Compound & Symmetry & System & Method & Result \\
\hline
Sc2ZnN & Cmcm & element: Zn & r2SCAN, harmonic, at constant volume & lattice specific heat at 298 K in the harmonic approximation (r2SCAN) 85.2 J/(mol K) \\
Sr3La2YTe6 & C2/m & - & r2SCAN+rVV10 & energy above the convex hull 44 meV/atom; cohesive energy 4.66 eV/atom; DOS at the Fermi level 0.45 per eV per atom; band value of the electronic specific heat coefficient 12.7 mJ/(mol K²); ρ_calc 5.66 g/cm³; spin-orbit-corrected formation energy per atom -1.845 eV/atom \\